Simulation summary

compound; symmetry; functional; axial strain εa (%) at a volume strain of 1%; per cent change in c-axis length for a unit-cell volume change of 1 per cent
tetragonal TbSF; P4/nmm; r²SCAN; 0.32; 0.37
hexagonal Bi2GaLa; P6/mmm; r²SCAN+rVV10; 0.35; 0.29
Zr3TiN4; R-3m; r²SCAN; 0.34; 0.32
LaPd2Ga2; P4/nmm; r²SCAN; 0.38; 0.24